Q: What does DFT (PBEsol) give for LiRuCl6 [P-1]?
A: The unit cell volume is 168.8 Å³ and the number of atoms in the cell is 8.

Task: estimate the r2SCAN meta-GGA result for RaNiO3 (radium nickel oxide) [P4mm, #99].
Answer: cell volume (5 atoms) 66.80 Å³

Q: What does HSEsol give for Ba4Ga2HfTeO12 [R-3m]?
A: The unit cell volume (hexagonal axes) is 781.2 Å³ and the number of atoms in the cell is 60.

Task: estimate the r2SCAN+U result for Ni15Ge2O19 [P-31m, #162].
Answer: volume of the unit cell 391.3 Å³ and number of formula units Z 1

Q: What does DFT (PBEsol) give for Sc2SnO [P63/mmc]?
A: The unit cell volume (Z = 2) is 130.2 Å³.

Task: estimate the r2SCAN+rVV10 result for Ag2PbSe3 (silver lead selenide) [Cc, #9].
Answer: volume of the unit cell (96 atoms) 2651 Å³

Task: estimate the DFT (PBEsol) result for Sn3Ge3Se5Te [P4mm].
Answer: conventional cell volume 298.1 Å³ and number of atoms in the cell 12

Q: What does MACE-MPA-0 (machine-learned potential) give for LiAu2PbSn2 intermetallic [R3m, #160]?
A: The volume of the unit cell (hexagonal axes) is 450.5 Å³, the number of formula units Z is 3 and the volume per atom is 25.03 Å³.

Task: estimate the r2SCAN meta-GGA result for MoMn2P (molybdenum manganese phosphide) [Cmcm, #63].
Answer: volume of the unit cell 206.1 Å³ and number of formula units Z 4

Task: estimate the r2SCAN+D3(BJ) result for KTlInTaSe4 [I222].
Answer: cell volume V (16 atoms) 485.9 Å³

Q: What does BLYP give for fluorite-type tin dioxide [Fm-3m, #225]?
A: The volume of the unit cell (12 atoms) is 140.5 Å³.

Q: What does r2SCAN+rVV10 give for CuMg2InSe4 (copper magnesium indium selenide) [Cm, #8]?
A: The cell volume (Z = 2) is 402.1 Å³ and the volume per atom is 25.13 Å³.

Task: estimate the DFT (PBEsol) result for LaYAl2O6 (lanthanum yttrium aluminum oxide) [I-42m, #121].
Answer: conventional cell volume 208.4 Å³, number of atoms in the cell 20 and volume per atom 10.42 Å³

Q: What does DFT-LDA give for W [Fm-3m]?
A: The conventional cell volume (4 atoms) is 62.60 Å³.

Task: estimate the r2SCAN meta-GGA result for L12 YAl3 [Pm-3m].
Answer: unit cell volume 76.30 Å³ and number of formula units Z 1

Q: What does DFT (PBEsol) give for ordered Si0.375Ge0.625 [Cm, #8]?
A: The unit-cell volume is 348.4 Å³ and the number of atoms in the cell is 16.

Task: estimate the PET-OMat-S (machine-learned potential) result for Pb2CdSeTe2 [Imm2, #44].
Answer: unit cell volume 375.5 Å³, number of formula units Z 2 and volume per atom 31.30 Å³

Q: What does r2SCAN meta-GGA give for Ru4AlGe3 (ruthenium aluminum germanide) [R3, #146]?
A: The volume of the unit cell (hexagonal axes, 24 atoms) is 337.7 Å³.

Task: estimate the DFT-LDA result for body-centered cubic silver.
Answer: unit cell volume (2 atoms) 32.31 Å³

Task: estimate the r2SCAN+rVV10 result for barium phosphide [Ia-3, #206].
Answer: unit cell volume 3360 Å³ and number of formula units Z 16

Task: estimate the DFT (PBEsol) result for RuPdSi2 [Fm-3m].
Answer: unit-cell volume (16 atoms) 209.9 Å³

Task: estimate the DFT (PBEsol) result for WTiGe2Si2 [P4mm, #99].
Answer: cell volume V (Z = 1) 86.28 Å³

Q: What does B3LYP give for tetragonal diiron boride [I4/mcm, #140]?
A: The volume of the unit cell (12 atoms) is 115.2 Å³.

Q: What does PBEsol0 give for InAl4PAs4 [Cm, #8]?
A: The volume of the conventional unit cell is 458.1 Å³ and the number of formula units Z is 2.